crystal	space group	theory	field gradient Vzz (Th) [×10²¹ V/m²]	field gradient's asymmetry (Th)	quadrupole coupling size (Th) [MHz]	highest NQR line (Th) [MHz]
monoclinic Th(C₂O₄)₂·4H₂O	C2/c	r²SCAN+rVV10	-9.00	0.57	677	192